Calculated properties

kagome KV3Sb5 / r²SCAN+rVV10 / bare Drude plasma energy 2.54 eV / ħω of the lowest plasmon 15.26 eV / solar absorptivity of the opaque material 56 % / luminous transmittance T_lum for a 10 nm thin film 34 % / absorptive part ε2 of the interband dielectric function averaged from 800 to 2500 nm 18
TiGeO4 (Cmmm), vanadium substituting for Ti, in the growth environment that most promotes this defect / r²SCAN with HSE06 band edges / formation energy at the VBM for charge state +1 -1.73 eV / formation energy at the VBM for charge state 0 -0.03 eV / formation energy at the VBM for charge state -1 2.37 eV
Ca3HfRh8 (P3m1) / r²SCAN+rVV10+SOC / average volume per atom 16.9 Å3/atom
Fe2IrSi (F-43m), neutral Fe vacancy (VFe) / r2SCAN / total magnetic moment change ΔM upon vacancy formation -1.69 μB